HSE06+D3 gives Cl2GaI (space group P-1, No. 2) (at 2 gigapascals) a theoretical smallest direct gap of 4.326 eV.

HSEsol predicts that an isolated sheet of Bi4GeSnTe8 (space group P2/m, No. 10) (1L) has a theoretical smallest direct gap of 1.267 eV and a hole mass (harmonic mean over directions) of 0.409 m_e.